Calculated properties

Formula & Space group & Functional & Result \\
\hline
Dion–Jacobson layered perovskite CsBa$_2$Ta$_3$O$_{10}$ & - & HSE06 & cell volume V (Z = 1) 250.4 Å³ \\
zirconium pentatelluride (ZrTe$_5$) & Cmcm & rev-vdW-DF2 & cell volume V (24 atoms) 803.2 Å³ \\
tin(IV) oxide (SnO$_2$) & I-42d & r²SCAN & cell volume V (Z = 4) 269.2 Å³ \\
lead palladium fluoride (PbPdF$_6$) & R-3 & r²SCAN & cell volume V (hexagonal axes, 24 atoms) 370.3 Å³ \\
Y$_5$Sc$_3$Sb$_6$As$_2$ & R-3m & PBEsol & cell volume V (hexagonal axes) 1248 Å³; number of atoms in the cell 48 \\
rubidium lanthanum iridium oxide (Rb$_{10}$LaIr$_9$O$_{30}$) & R-3m & r²SCAN & cell volume V (hexagonal axes, 150 atoms) 2484 Å³ \\
L12 PtCo$_3$ & - & EAM (force field) & cell volume V (Z = 1) 47.45 Å³ \\
Au1 In2 Pd1 Rh1 & Amm2, orthorhombic & r²SCAN+rVV10 & cell volume V 338.4 Å³; number of atoms in the cell 20 \\